{"compound": "Ca3Pt7Si2", "space_group": "R-3m", "method": "r2SCAN", "free-carrier plasma frequency [eV]": 4.63, "root-mean-square Fermi velocity [×10⁵ m/s]": 6.88, "bulk resistivity × electron mean free path [×10⁻¹⁶ Ω m²]": 16.7, "minimum plasma energy ħω_p [eV]": 3.51, "maximum plasma frequency [eV]": 6.29, "resistivity–mean free path product along the best axis [×10⁻¹⁶ Ω m²]": 9.63}
{"compound": "VRhPd", "space_group": "Cmcm", "method": "r2SCAN", "free-carrier plasma frequency [eV]": 3.76, "root-mean-square Fermi velocity [×10⁵ m/s]": 3.31, "bulk resistivity × electron mean free path [×10⁻¹⁶ Ω m²]": 12.6, "minimum plasma energy ħω_p [eV]": 2.05, "maximum plasma frequency [eV]": 5.55, "resistivity–mean free path product along the best axis [×10⁻¹⁶ Ω m²]": 6.09}
{"compound": "Sc6As2PTe3", "space_group": "C2/m", "method": "r2SCAN", "free-carrier plasma frequency [eV]": 2.92, "root-mean-square Fermi velocity [×10⁵ m/s]": 4.12, "bulk resistivity × electron mean free path [×10⁻¹⁶ Ω m²]": 25.2, "minimum plasma energy ħω_p [eV]": 1.94, "maximum plasma frequency [eV]": 3.57, "resistivity–mean free path product along the best axis [×10⁻¹⁶ Ω m²]": 17.4}
{"compound": "ZrPd6Sn", "space_group": "P4/mmm", "method": "r2SCAN", "free-carrier plasma frequency [eV]": 3.40, "root-mean-square Fermi velocity [×10⁵ m/s]": 5.88, "bulk resistivity × electron mean free path [×10⁻¹⁶ Ω m²]": 25.7, "minimum plasma energy ħω_p [eV]": 3.23, "maximum plasma frequency [eV]": 3.49, "resistivity–mean free path product along the best axis [×10⁻¹⁶ Ω m²]": 24.4}
{"compound": "Mg3MnTa2N6", "space_group": "C2/m", "method": "r2SCAN", "free-carrier plasma frequency [eV]": 0.90, "root-mean-square Fermi velocity [×10⁵ m/s]": 1.84, "bulk resistivity × electron mean free path [×10⁻¹⁶ Ω m²]": 139, "minimum plasma energy ħω_p [eV]": 0.45, "maximum plasma frequency [eV]": 1.13, "resistivity–mean free path product along the best axis [×10⁻¹⁶ Ω m²]": 105}
{"compound": "Ni4BiSb12", "space_group": "Im-3", "method": "r2SCAN", "free-carrier plasma frequency [eV]": 4.01, "root-mean-square Fermi velocity [×10⁵ m/s]": 5.01, "bulk resistivity × electron mean free path [×10⁻¹⁶ Ω m²]": 16.5}
{"compound": "LaY2As2", "space_group": "P4/mbm", "method": "r2SCAN+rVV10", "free-carrier plasma frequency [eV]": 1.27, "root-mean-square Fermi velocity [×10⁵ m/s]": 2.11, "bulk resistivity × electron mean free path [×10⁻¹⁶ Ω m²]": 71.1, "minimum plasma energy ħω_p [eV]": 0.95, "maximum plasma frequency [eV]": 1.74, "resistivity–mean free path product along the best axis [×10⁻¹⁶ Ω m²]": 40.1}
{"compound": "Zr4CBi2N", "space_group": "P-3m1", "method": "r2SCAN", "free-carrier plasma frequency [eV]": 4.60, "root-mean-square Fermi velocity [×10⁵ m/s]": 5.78, "bulk resistivity × electron mean free path [×10⁻¹⁶ Ω m²]": 14.4, "minimum plasma energy ħω_p [eV]": 3.28, "maximum plasma frequency [eV]": 5.13, "resistivity–mean free path product along the best axis [×10⁻¹⁶ Ω m²]": 11.6}